Simulation summary

Q: What does r²SCAN give for Y4Rh7Si6 in Im-3m?
A: The energy above hull (E_hull) is 68 meV per atom, the E_coh is 5.95 eV/atom, the total density of states (TDOS) at E_F is 0.51 per eV per atom, the bare Sommerfeld coefficient is 20.4 mJ/(mol K²) and the density ρ is 7.33 g/cc.

Q: What does harmonic phonons in HSE06 (as a correction to r2SCAN's, with PBEsol+U's Born charges) give for Mg7Mn(O2)8 in R-3?
A: The ω_upper/ω_lower of the lowest phonon gap (HSE06, 1 if none) is 1.71, the E_ZPE from HSE06 phonons is 77.7 meV per atom, the vibrational entropy at 298 K (HSE06) is 353 J/(mol K) and the heat capacity at 298 K in the harmonic approximation (HSE06) is 432 J/(mol K).

Q: What does r²SCAN give for Al2GaNb in I-4m2, tetragonal?
A: The energy above hull (E_hull) is 22 meV per atom, the E_coh is 4.55 eV/atom, the total density of states (TDOS) at E_F is 0.14 per eV per atom, the bare Sommerfeld coefficient is 1.36 mJ/(mol K²) and the density ρ is 5.76 g/cc.

Task: estimate the r2SCAN+rVV10, harmonic result for RbRh2Sb2 in I4/mmm.
Answer: first phonon band gap edge ratio from r2SCAN (upper/lower, 1 when there is no gap) 1, zero-point energy (ZPE) calculated with r2SCAN 25.7 meV per atom and vibrational contribution to the entropy at 298 K using the r²SCAN functional 197.0 J/(mol K)

Task: estimate the r2SCAN+rVV10 result for BiSr3As in Pmmn, orthorhombic.
Answer: Cv (T = 50 K) 67.5 J/(mol K), Cv (T = 100 K) 103.5 J/(mol K), Cv (T = 200 K) 118.5 J/(mol K), Cv (T = 298 K) 122.0 J/(mol K), Cv (T = 600 K) 124.0 J/(mol K) and Cv (T = 1000 K) 124.5 J/(mol K)

Task: estimate the r²SCAN result for ordered BeSiP1.5As0.5 in C2, monoclinic.
Answer: lowest zone-center optical phonon frequency (negative if imaginary) 169.0 cm^-1, directionally averaged linear coefficient of thermal expansion (CTE) at 300 K 4.498 ppm/°C, overall Grueneisen parameter (T = 300 K) 0.703, constant-pressure heat capacity at 300 K 76.60 J/(mol K) and entropy (298.15 K) 70.40 J/(mol K)

Q: What does PBEsol+DMFT give for Pt2Co3 in P-3m1, trigonal ((0001) biaxial strain, ε = -1.5%)?
A: The Sommerfeld parameter γ is 82.60 mJ/(mol K²).

Task: estimate the PBEsol+DMFT result for the (100) surface of TiRhCu2 in I4/mmm (3.6 Å film).
Answer: Sommerfeld parameter γ 9.884 mJ/(mol K²)

Task: estimate the r2SCAN+rVV10 result for IrV5Te12 in Cm.
Answer: energy above hull (E_hull) 101 meV per atom, E_coh 3.87 eV/atom, total density of states (TDOS) at E_F 0.34 per eV per atom, bare Sommerfeld coefficient 14.6 mJ/(mol K²), density ρ 7.00 g/cc and ΔE_f with SOC -0.408 eV/atom

Q: What does r²SCAN give for Ti2TaPd9 in P4/mmm?
A: The energy above hull (E_hull) is 51 meV per atom, the E_coh is 5.07 eV/atom, the total density of states (TDOS) at E_F is 0.64 per eV per atom, the bare Sommerfeld coefficient is 18.1 mJ/(mol K²), the density ρ is 11.41 g/cc and the ΔE_f with SOC is -0.548 eV/atom.

Task: estimate the PBEsol+DMFT result for Ni6AlGaSi4 in P6/mmm.
Answer: Sommerfeld parameter γ 8.65 mJ/(mol K²)

Q: What does r²SCAN give for ordered RbMg0.5Zn1.5F6 in R-3m, rhombohedral?
A: The energy above hull (E_hull) is 14 meV per atom, the E_coh is 3.65 eV/atom, the total density of states (TDOS) at E_F is 0.27 per eV per atom, the bare Sommerfeld coefficient is 5.67 mJ/(mol K²) and the density ρ is 3.87 g/cc.

Task: estimate the r²SCAN result for SnBa2OF6 in Cc, monoclinic.
Answer: Cv (T = 50 K) 60 J/(mol K), Cv (T = 100 K) 128 J/(mol K), Cv (T = 200 K) 192 J/(mol K), Cv (T = 298 K) 217 J/(mol K), Cv (T = 600 K) 240 J/(mol K) and Cv (T = 1000 K) 246 J/(mol K)

Q: What does r²SCAN give for Ag4LiCl7 in Cm, monoclinic?
A: The energy above hull (E_hull) is 47 meV per atom, the E_coh is 2.65 eV/atom, the total density of states (TDOS) at E_F is 0.57 per eV per atom, the bare Sommerfeld coefficient is 16.1 mJ/(mol K²) and the density ρ is 4.22 g/cc.

Q: What does r²SCAN give for Y4Mg3Ag10 in Cmce?
A: The energy above hull (E_hull) is 0.0 meV per atom, the E_coh is 3.26 eV/atom, the total density of states (TDOS) at E_F is 0.53 per eV per atom, the bare Sommerfeld coefficient is 21.2 mJ/(mol K²) and the density ρ is 7.14 g/cc.

Task: estimate the r²SCAN result for SrPtGe2 in Cmcm.
Answer: energy above hull (E_hull) 0.0 meV per atom, E_coh 4.60 eV/atom, total density of states (TDOS) at E_F 0.42 per eV per atom, bare Sommerfeld coefficient 4.00 mJ/(mol K²), density ρ 8.18 g/cc and ΔE_f with SOC -0.782 eV/atom

Task: estimate the r²SCAN result for YCuGe3 in P2/m.
Answer: energy above hull (E_hull) 74 meV per atom, E_coh 4.34 eV/atom, total density of states (TDOS) at E_F 0.19 per eV per atom, bare Sommerfeld coefficient 2.20 mJ/(mol K²) and density ρ 6.56 g/cc

Task: estimate the r2SCAN with the coupling to phonons result for B1 YS.
Answer: Sommerfeld constant from r2SCAN with any spin-orbit coupling correction included 3.62 mJ/(mol K²)
Experiment gives it a Sommerfeld coefficient of 3 mJ/(mol K²) (single crystal, uncertainty 0.001, thermal relaxation calorimetry).

Task: estimate the PBEsol+DMFT result for Co2HfP2 in P-3m1, trigonal.
Answer: Sommerfeld parameter γ 12.420 mJ/(mol K²)

Task: estimate the r²SCAN result for ZnPt9Hf2 in P4/mmm, tetragonal.
Answer: energy above hull (E_hull) 0.0 meV per atom, E_coh 6.36 eV/atom, total density of states (TDOS) at E_F 0.53 per eV per atom, bare Sommerfeld coefficient 15.0 mJ/(mol K²), density ρ 19.28 g/cc and ΔE_f with SOC -0.891 eV/atom

Task: estimate the r²SCAN result for Bi4PdNi2 in C2/m, monoclinic.
Answer: energy above hull (E_hull) 18 meV per atom, E_coh 3.29 eV/atom, total density of states (TDOS) at E_F 0.44 per eV per atom, bare Sommerfeld coefficient 7.21 mJ/(mol K²), density ρ 10.97 g/cc and ΔE_f with SOC -0.016 eV/atom

Task: estimate the r²SCAN result for AlNiGd in P-62m, hexagonal.
Answer: energy above hull (E_hull) 6 meV per atom, E_coh 4.63 eV/atom, total density of states (TDOS) at E_F 0.62 per eV per atom, bare Sommerfeld coefficient 4.35 mJ/(mol K²) and density ρ 7.35 g/cc

Q: What does r²SCAN give for Ce2NpN4 in Pbam?
A: The energy above hull (E_hull) is 0.0 meV per atom, the E_coh is 6.12 eV/atom, the total density of states (TDOS) at E_F is 0.47 per eV per atom, the bare Sommerfeld coefficient is 7.84 mJ/(mol K²), the density ρ is 8.89 g/cc and the ΔE_f with SOC is -1.658 eV/atom.

Q: What does PBEsol+DMFT give for Al5CoGd in P4/mmm, tetragonal?
A: The Sommerfeld parameter γ is 4.585 mJ/(mol K²).